HSE06 predicts that a silicon vacancy defect paired with the hydrogen interstitial (Vac_Si–Hᵢ) in zircon (ZrSiO₄) (remark: shallow levels aren't counted) has a lowest stable charge state q_min of -3 e.
HSE06 + spin-orbit coupling gives beta-SnSe an intrinsic electrical conductivity in the c direction divided by the relaxation time at 300 K of 0.00033 ×10¹⁸ per Ω m s, an intrinsic electrical conductivity in the c direction divided by the relaxation time at 600 K of 0.070 ×10¹⁸ per Ω m s and an intrinsic electrical conductivity in the c direction divided by the relaxation time at 900 K of 0.58 ×10¹⁸ per Ω m s.